TaPt (P4/mmm) was studied in PBEsol, where its lowest zone-center optical phonon frequency (negative if imaginary) equals 118.9 cm^-1.
Within r2SCAN+rVV10, GdI$_2$Br (C2/m) is found to have a magnitude of the spin contribution to the gadolinium magnetic moment in the presence of SOC of 6.95 Bohr magnetons.
Within r2SCAN+rVV10, Hg$_8$Cd$_3$WTe$_8$S$_4$ (Cm) is found to have a calculated E$_{gap}$ of 0.00 eV.
Within AM05, Ti$_4$PdCu (I422) is found to have an electronic density of states near the Fermi level (within about 0.2 eV) of 1.456 states/eV per atom.
spinel HgIn$_2$S$_4$ (geometry: r2SCAN) was studied in PBE0, where its calculated E$_{gap}$ equals 2.04 eV. Measurements on it find a band gap of 2.0 eV (spinel).
Rb$_9$Au$_3$O$_2$ (P$\bar{3}$m1) was studied in r2SCAN, where its unscreened intraband plasma energy equals 1.85 eV, its smallest principal value of unscreened ħω_p equals 1.62 eV, its lowest plasmon energy equals 1.38 eV, its width of the transparency window above the plasmon equals 0.00 eV, its total solar absorptance of an opaque surface equals 77 % and its visible light transmittance of a 10 nm film equals 89 %.
NaNp$_2$F$_9$ (Pnma) was studied in r2SCAN, where its hull distance equals 0.0 meV atom⁻¹, its cohesive energy equals 5.34 eV/atom, its mass density equals 6.67 g/cc and its energy of formation including the spin-orbit interaction equals -3.867 eV/atom.
Ca$_2$CuGa$_3$ (Cm) was studied in r2SCAN, where its stiffness matrix element C$_{11}$ equals 99.2 GPa, its stiffness matrix element C$_{12}$ equals 39.0 GPa, its stiffness matrix element C$_{13}$ equals 27.2 GPa, its stiffness matrix element C$_{22}$ equals 123 GPa, its stiffness matrix element C$_{23}$ equals 39.6 GPa and its stiffness matrix element C$_{33}$ equals 108 GPa.